First-principles data

Q: What does revPBE+D3 give for greenockite (CdS)?
A: The volume of the conventional unit cell (4 atoms) is 99.44 Å³ and the volume per atom is 24.86 Å³.

Task: estimate the LDA result for CuAl intermetallic (space group P4/mmm).
Answer: unit-cell volume (Z = 1) 25.28 Å³

Q: What does r²SCAN give for Y3MnGa3 (space group C2/m)?
A: The unit cell volume is 629.7 Å³ and the number of atoms in the cell is 28.

Q: What does r²SCAN give for BaZnOTe (space group R3m)?
A: The unit cell volume (hexagonal axes) is 312.0 Å³ and the number of atoms in the cell is 12.

Q: What does rMS-RPBEl give for YBi (space group Pm-3m)?
A: The unit cell volume (Z = 1) is 58.79 Å³.

Q: What does MACE-MPA-0 (machine-learned potential) give for Ag2Al2S3O (space group Pc)?
A: The volume of the conventional unit cell is 333.9 Å³ and the number of formula units Z is 2.

Q: What does GGA-PBEsol give for MoTiN2 (molybdenum titanium nitride) (space group R3m)?
A: The conventional cell volume (hexagonal axes) is 140.9 Å³ and the number of atoms in the cell is 12.

Task: estimate the GGA-PBEsol result for CuIrS2 (space group P21/m).
Answer: volume of the conventional unit cell 143.6 Å³ and number of formula units Z 2

Q: What does SevenNet-l3i5 (machine-learned potential) give for Ca2Ag2SeTeF2 (space group P4mm)?
A: The unit cell volume is 161.6 Å³ and the number of formula units Z is 1.

Task: estimate the GGA-PBEsol result for Cd7Se6Te (space group R3m).
Answer: unit cell volume (hexagonal axes, 42 atoms) 1216 Å³

Q: What does optB86b-vdW give for Y2Te2Se (space group R-3m)?
A: The unit cell volume (hexagonal axes, 15 atoms) is 469.8 Å³.

Task: estimate the GGA-PBE result for NdAsS (space group C2/m).
Answer: unit cell volume 274.3 Å³ and number of formula units Z 4

Q: What does MACE-MPA-0 (machine-learned potential) give for Ti2TaMn3 intermetallic (space group P4/mmm)?
A: The cell volume V (6 atoms) is 81.84 Å³.

Task: estimate the HSE06+D3 result for C22Br14 (space group C2/m).
Answer: cell volume V (Z = 2) 1551 Å³ and volume per atom 21.54 Å³

Task: estimate the MACE-MPA-0 (machine-learned potential) result for LiNiGa2 intermetallic (space group Fm-3m).
Answer: cell volume V 206.4 Å³ and number of atoms in the cell 16

Q: What does WC give for Zr2N (zirconium nitride) (space group P4_2/mnm)?
A: The cell volume (Z = 2) is 94.24 Å³.